Simulation summary

| formula | space group | theory | vibrational free energy (50 K) [meV/atom] | vibrational free energy (100 K) [meV/atom] | vibrational free energy (200 K) [meV/atom] | vibrational free energy (298 K) [meV/atom] | vibrational free energy (600 K) [meV/atom] | vibrational free energy (1000 K) [meV/atom] |
|---|---|---|---|---|---|---|---|---|
| copper(II) metaarsenite | P4₂/mbc | r²SCAN | 63 | 60 | 48 | 27 | -71 | -256 |